Ca2PdCu3P4 (P-4m2) was studied in r2SCAN, where its CIELAB lightness L* equals 66, its a* value equals 13, its color parameter b* equals -1 and its chroma C* equals 13.

WRh2Pd (Pmmn) was studied in r2SCAN, where its CIELAB lightness L* equals 83, its a* value equals -1, its color parameter b* equals -3 and its chroma C* equals 3.

Within r2SCAN, Er5Mg24 (I-43m) is found to have a CIELAB lightness L* of 88, an a* value of 4, a color parameter b* of 1 and a chroma C* of 4.

CaYbAsCl (R3m) was studied in r2SCAN+rVV10, where its CIELAB lightness L* equals 55, its a* value equals -3, its color parameter b* equals -3 and its chroma C* equals 4.

Within r2SCAN, La2CoGa10 (I4/mmm) is found to have a CIELAB lightness L* of 83, an a* value of 0.00, a color parameter b* of 6 and a chroma C* of 6.

Within r2SCAN, Fe3Si (triiron silicide) (I4/mmm) is found to have a CIELAB lightness L* of 84, an a* value of -1, a color parameter b* of 7 and a chroma C* of 8.

NbV3Mn4 (Pmmm) was studied in r2SCAN, where its CIELAB lightness L* equals 75, its a* value equals 2, its color parameter b* equals -2 and its chroma C* equals 3.

NiRh2Sn4 (R-3m) was studied in r2SCAN, where its CIELAB lightness L* equals 76, its a* value equals 0.00, its color parameter b* equals -1 and its chroma C* equals 1.

TiPd2Pt (P4/mmm) was studied in r2SCAN, where its CIELAB lightness L* equals 85, its a* value equals -3, its color parameter b* equals 5 and its chroma C* equals 6.

Ti3Co4In (P4/mmm) was studied in r2SCAN, where its CIELAB lightness L* equals 79, its a* value equals 1, its color parameter b* equals -1 and its chroma C* equals 2.

ScMgHf (P4/nmm) was studied in r2SCAN, where its CIELAB lightness L* equals 83, its a* value equals -1, its color parameter b* equals 9 and its chroma C* equals 9.

CaNi4Si4 (I4/m) was studied in r2SCAN, where its CIELAB lightness L* equals 78, its a* value equals -4, its color parameter b* equals 3 and its chroma C* equals 5.